DFT results

r2SCAN meta-GGA run on sodalite-type Ca₄Al₆O₁₃ (remark: no self-trapped carrier was found) finished: stabilization energy due to electron self-trapping = 0.00 eV
r2SCAN meta-GGA run on Rb₃VO₄ in #62 finished: stabilization energy due to electron self-trapping = 0.85 eV, electron polaron level below the CBM = 1.90 eV, electron self-trapping energy at a metal or metalloid site = 0.85 eV
r2SCAN+rVV10 run on NbXeF₇ in #14 finished: stabilization energy due to electron self-trapping = 2.17 eV, electron polaron level below the CBM = 3.78 eV
r2SCAN meta-GGA run on Tl₂TiO₅ in #12 (remark: no self-trapped carrier was found) finished: stabilization energy due to electron self-trapping = 0.00 eV